First-principles data

DFT-HSE06 run on AlGaCaSe₃Te (space group No. 1) finished: calculated direct gap Eg,dir = 3.098 eV, orientationally averaged effective hole mass (harmonic average) = 0.887 mₑ
DFT-r2SCAN run on cuprite (copper(I) oxide) finished: crystal density = 6.15 g/cc, energy above the lowest-energy combination of other phases = 36 meV atom⁻¹ [observed: density = 6 g/cm³ (293 to 298 K)]
strained cells' stresses (r2SCAN) run on ordered CuGaTe₁.₅S₀.₅ (space group No. 5) finished: longitudinal modulus M passed to AMSET = 101 GPa
DFT-PBEsol run on ordered W₀.₈Mo₀.₂C (space group No. 187) finished: resistivity ρ at 300 K = 11 micro-ohm cm
HSE06 + spin-orbit coupling run on Al₅P₃Se₃ (space group No. 25), electron transport finished: S (300 K, doping 1e+18 cm⁻³) = -388 uV/K, S (300 K, doping 1e+19 cm⁻³) = -206 uV/K, S (300 K, doping 1e+20 cm⁻³) = -86 uV/K, S (300 K, doping 1e+21 cm⁻³) = -28 uV/K
DFT-r2SCAN run on ordered Zr₀.₅Ti₀.₅N (space group No. 166) finished: mean linear expansion coefficient α at 100 K = 2.9 10⁻⁶/K, mean linear expansion coefficient α at 200 K = 5.9 10⁻⁶/K, mean linear expansion coefficient α at room temperature = 7.4 10⁻⁶/K, mean linear expansion coefficient α at 400 K = 8.2 10⁻⁶/K, mean linear expansion coefficient α at 500 K = 8.6 10⁻⁶/K, mean linear expansion coefficient α at 700 K = 9.1 10⁻⁶/K
r2SCAN+rVV10 run on MoSe₂(0001) [P6₃/mmc] on top of GaAs(110) [F-43m] finished: ideal work of separation (W_sep) = 0.26 J m-2, shortest interfacial contact distance = 3.52 Å, interface dipole = 0.04 eV
HSE06 + spin-orbit coupling run on MgBi₂Te₄ (space group No. 166), electron transport finished: S (600 K, doping 1e+18 cm⁻³) = -262 uV/K, S (600 K, doping 1e+19 cm⁻³) = -241 uV/K, S (600 K, doping 1e+20 cm⁻³) = -101 uV/K
DFT-r2SCAN run on HfNiBaS₃ (space group No. 63) finished: Ba 5p PDOS per atom integrated over occupied states = 6.0, occupied Ba 5p band center relative to the Fermi level = -14.01 eV, Ni 3d PDOS per atom integrated over occupied states = 8.9, occupied Ni 3d band center relative to the Fermi level = -1.65 eV, Hf 5d PDOS per atom integrated over occupied states = 2.9, S 3p PDOS per atom integrated over occupied states = 4.9
optB88-vdW run on PtMn₂Cr (space group No. 123) (remark: doubtful) finished: mean atomic volume = 13 Å3/atom
DFT-r2SCAN run on HfRu₂Si (space group No. 123) finished: ε2^inter(0.5 eV) = 6.9, ε2^inter(0.75 eV) = 31, ε2^inter(1 eV) = 28, ε2^inter(1.25 eV) = 21, ε2^inter(1.5 eV) = 19, ε2^inter(2 eV) = 16
DFT-r2SCAN run on RuCu₂Ac₃O₉ (space group No. 12) finished: mean atomic volume = 13 Å3/atom